Computed values

* tetragonal Li₂Ba₂Mg₂Al₂GeSiN₈ (space group P-4, No. 81): r²SCAN bulk modulus 117 GPa
* tetragonal KNi₆O₁₂ (space group I4/m, No. 87), double counting: following, bands: r2scan, kelvin: 600: r2SCAN+DMFT at 600 K magnetic ions' share of the states at the poorer edge of the gap by DMFT, taken as 0 if there is no gap or a wide band sets it 0.00 %
* PtS2 on MoSeTe: r2SCAN+rVV10 with HSE06 band edges (remark: this method failed a lab check: barrier for holes) hole barrier from the lower sheet into the upper 1.782 eV
* monoclinic C₄H₁₂F₁₀N₂Th₂ (space group P2₁/c, No. 14): r2SCAN + SOC valence spin splitting 0.00 meV, valence spin splitting coefficient α 0.00 eV Å, conduction spin splitting 0.00 meV, conduction spin splitting coefficient α 0.00 eV Å
* monoclinic Mg₂Ni(SeO₃)₂Cl₂ (space group C2/m, No. 12): r2SCAN+U energy of formation -1.6 eV per atom
* rhombohedral LiCa₃RuO₆ (space group R-3c, No. 167): r²SCAN Neel temperature 100 K, mean field temperature 136 K, Curie Weiss temperature -143 K, magnon bandwidth 24 meV, fastest magnon speed 14 km/s, slowest magnon speed 10 km/s
* tetragonal Y₂HfN₃ (space group I4/mmm, No. 139): PET-OMAD-S (machine-learned potential) shear modulus (Hill average) 144.5 GPa, Young's modulus (Hill average) 350.5 GPa, elastic constant C11 379.3 GPa, elastic constant C12 133.4 GPa, elastic constant C13 93.07 GPa, elastic constant C33 432.5 GPa
* Na2NpO2Br4 (space group C2/m): HSE computed band gap 2.6 eV
* orthorhombic Ca₂ZnSi₃ (space group Fmmm, No. 69): r²SCAN shear modulus 49.5 GPa, Young's modulus 119 GPa, Poisson ratio 0.21, density 3.08 g/cm³, hydrostatic bulk modulus 63.3 GPa, universal anisotropy index 0.39
* CrB-type yttrium monosilicide, uniaxial ε_[010] = -4.5%, ε⊥ = 0: MS2 computed band gap 0.0 eV [experiment: unstrained YSi (Cmcm): band gap 0 eV (metallic, no gap)]
* trigonal Yb₃Co₂H₁₂ (space group P-3m1, No. 164): r²SCAN site moments (Co) -0.12 μB
* Cd4BeSeTe4 (space group I-4m2): GGA-PBEsol (remark: doubtful) mean electronic relative permittivity 8.552, long-wavelength refractive index (mean over directions) 2.924